Calculated properties

ordered Hf0.25Zr0.75Cu [Cm] by r²SCAN → unscreened plasma energy of the conduction electrons 2.44 eV, unscreened plasma energy (minimum over polarisation directions) 2.16 eV, first (lowest) plasmon energy 14.91 eV, −Re(ε)/Im(ε) at a wavelength of 633 nm 0.40, total solar absorptance of an opaque surface 40 %, fraction of daylight transmitted by a 10-nm-thick film 30 %
La2ScZrSb4 [P2/m] by r²SCAN+rVV10 → unscreened plasma energy of the conduction electrons 3.23 eV, unscreened plasma energy (minimum over polarisation directions) 3.12 eV, first (lowest) plasmon energy 14.64 eV, total solar absorptance of an opaque surface 58 %, fraction of daylight transmitted by a 10-nm-thick film 32 %, hyperbolic bandwidth 0.00 eV
Sc6Si2Te3Se [C2/m] by r²SCAN → unscreened plasma energy of the conduction electrons 3.22 eV, unscreened plasma energy (minimum over polarisation directions) 2.48 eV, first (lowest) plasmon energy 16.66 eV, total solar absorptance of an opaque surface 59 %, fraction of daylight transmitted by a 10-nm-thick film 40 %, hyperbolic bandwidth 0.06 eV
SrPd5 [P6/mmm] by r²SCAN → unscreened plasma energy of the conduction electrons 4.65 eV, unscreened plasma energy (minimum over polarisation directions) 4.27 eV, first (lowest) plasmon energy 7.56 eV, −Re(ε)/Im(ε) at a wavelength of 633 nm 0.50, total solar absorptance of an opaque surface 35 %, fraction of daylight transmitted by a 10-nm-thick film 27 %